First-principles data

| formula | symmetry | theory | Debye temperature Θ_D from the average sound velocity [K] |
|---|---|---|---|
| Pt1 Ta5 | Cmmm | PBEsol | 280.1 |